{"compound": "V5S4", "space_group": "No. 87", "method": "r2SCAN", "E above hull [meV atom⁻¹]": 96, "cohesive energy [eV atom⁻¹]": 4.99, "density of states at the Fermi level [per eV per atom]": 0.29, "band value of the electronic specific heat coefficient [mJ/(mol K²)]": 6.12, "theoretical density [g cm⁻³]": 4.77}
{"compound": "MoNi2", "space_group": "P6/mmm", "method": "r2SCAN", "lowest optical phonon frequency at Γ (imaginary shown as negative) [cm^-1]": 94.74, "mean coefficient of linear thermal expansion at T = 300 K [×10⁻⁶ K⁻¹]": 8.532, "linear thermal expansion coefficient perpendicular to the c axis at 300 K [×10⁻⁶ K⁻¹]": 9.040, "linear thermal expansivity along c at 300 K [×10⁻⁶ K⁻¹]": 7.518, "heat-capacity-weighted average of the mode Grüneisen parameters at 300 K": 2.017, "constant-pressure heat capacity at 300 K [J/(mol K)]": 71.52}
{"compound": "V9S8", "space_group": "No. 1", "method": "r2SCAN", "phonon entropy at 50 K [J/(mol K)]": 17, "phonon entropy at 100 K [J/(mol K)]": 87, "phonon entropy at 200 K [J/(mol K)]": 262, "phonon entropy at 298 K [J/(mol K)]": 403, "phonon entropy at 600 K [J/(mol K)]": 678, "phonon entropy at 1000 K [J/(mol K)]": 891}
{"compound": "HgIn2S4", "space_group": "Fd-3m", "method": "r2SCAN", "phonon entropy at 50 K [J/(mol K)]": 39.2, "phonon entropy at 100 K [J/(mol K)]": 93.1, "phonon entropy at 200 K [J/(mol K)]": 182.0, "phonon entropy at 298 K [J/(mol K)]": 244.3, "phonon entropy at 600 K [J/(mol K)]": 361.2, "phonon entropy at 1000 K [J/(mol K)]": 449.4}
{"compound": "ZrAsS", "space_group": "No. 71", "method": "r2SCAN", "E above hull [meV atom⁻¹]": 0.0, "cohesive energy [eV atom⁻¹]": 5.25, "density of states at the Fermi level [per eV per atom]": 0.20, "band value of the electronic specific heat coefficient [mJ/(mol K²)]": 1.38, "theoretical density [g cm⁻³]": 5.67}
{"compound": "orthorhombic Pr2SiO4Te", "method": "r2SCAN", "isochoric heat capacity CV at T = 50 K [J/(mol K)]": 37.6, "isochoric heat capacity CV at T = 100 K [J/(mol K)]": 80.8, "isochoric heat capacity CV at T = 200 K [J/(mol K)]": 128.0, "isochoric heat capacity CV at T = 298 K [J/(mol K)]": 153.6, "isochoric heat capacity CV at T = 600 K [J/(mol K)]": 183.2, "isochoric heat capacity CV at T = 1000 K [J/(mol K)]": 193.6}
{"compound": "RhBi3", "space_group": "No. 62", "expt.": "density 11.34 g/cm³ (powder, 293 K, annealed at 250 C, immersion in CCl4)", "method": "r2SCAN+rVV10", "E above hull [meV atom⁻¹]": 41, "cohesive energy [eV atom⁻¹]": 3.50, "density of states at the Fermi level [per eV per atom]": 0.52, "band value of the electronic specific heat coefficient [mJ/(mol K²)]": 4.96, "theoretical density [g cm⁻³]": 11.24, "E_form (SOC) [eV atom⁻¹]": -0.088}
{"compound": "V2MoCr3", "space_group": "No. 65", "method": "r2SCAN", "E above hull [meV atom⁻¹]": 99, "cohesive energy [eV atom⁻¹]": 4.19, "density of states at the Fermi level [per eV per atom]": 0.71, "band value of the electronic specific heat coefficient [mJ/(mol K²)]": 10.08, "theoretical density [g cm⁻³]": 7.50}